DFT results

According to r2SCAN, YCo2Ga3 [Cmcm] has a net magnetic moment of 0.0 μB per atom.

At the r2SCAN+rVV10 level, Ca8P5 [Amm2] shows a log moment slope with log volume of -0.02 and a hydrostatic bulk modulus of 50.4 GPa.

At the PET-OMat-S (machine-learned potential) level, orthorhombic Sr₂CdAsSb [Cmc2₁] (+1.5% biaxial strain in the (010) plane) shows a lowest optical phonon at the zone centre (negative if imaginary) of 48.87 cm⁻¹.

At the r2SCAN level, Rh2VSn [I4/mmm] shows a density of 10.23 g/cm³, an energy above competing phases of -24 meV/atom, a cohesive energy of 5.19 eV/atom and a states at Fermi level of 0.37 per eV per atom.

At the HSE06 level, the (101) facet of stannite-type Ag₂ZnSnS₄ (outermost layer S, subsurface Sn, from the bulk band edges) shows a surface ionization energy of 6.5 eV.

According to r2SCAN, rhombohedral Mn₂Ru₄GaGe [R3̄m] has an elastic constant (C11) of 423 GPa, an elastic constant (C12) of 144 GPa, an elastic constant (C13) of 128 GPa, an elastic constant (C33) of 439 GPa, an elastic constant (C44) of 118 GPa and an elastic constant (C14) of -25.0 GPa.

According to r2SCAN, a neutral Sc vacancy in orthorhombic ScGe₂ [Cmcm] (Sc-rich) has a unrelaxed formation energy of 4.10 eV and a change of net moment of 0.0 μB.

At the r2SCAN level, tetragonal Ti₄Fe₅Al [P4/mmm] shows a colour CIELAB (L*) of 81, a colour CIELAB (a*) of -1, a colour CIELAB (b*) of -1 and a colour CIELAB (C*) of 1.

At the r2SCAN level, LaNi2Sn2 [P21/m] shows an interband ε2 (3 eV) of 9.7 and an interband ε2 (5 eV) of 8.2.

According to r2SCAN, the (104) facet of tetragonal BaCa₂MnPHF₄ [P4/nmm] has a surface ionization energy of 3.1 eV.

At the PBEsol+DMFT level, WRu3Si2 [P4/mmm] shows a largest lasting moment of a d shell in the paramagnet of 0.061 μB, a largest instantaneous moment of a d shell of 1.449 μB and a mass enhancement of the quasiparticles of 1.064.

According to r2SCAN, orthorhombic Zr₃SiN [Cmcm] has a bulk modulus of 170 GPa.

According to HSE06, CaCd2Sb2 [P-3m1] (at 6 GPa) has a calculated smallest direct gap of 1.101 eV.

According to r2SCAN+rVV10 with HSE06 band edges, a substitutional F impurity at the S site in hexagonal MoSeS [P6̄m2] has a transition level above valence band (+1/0) of 0.33 eV and a transition level below conduction band (+1/0) of 0.65 eV.

At the r2SCAN+rVV10 shifted to the HSE06 gap level, AlSiS [R-3m] shows a calculated onset above band gap of 1.31 eV, an onset of direct absorption at 10 per μm of 3.33 eV, a direct absorption at 589 nm of 0.00 per μm and an efficiency of an ideal solar cell 0.5 μm thick by direct absorption of 3.7 %.

At the r2SCAN+rVV10 with HSE06 band edges level, Pm-3m Pd3Sn(100) on I41/amd ScPO4(110) (remark: this method failed a lab check: a barrier's change between two metals on one substrate) shows an electron barrier of 2.22 eV and a hole barrier of 4.49 eV.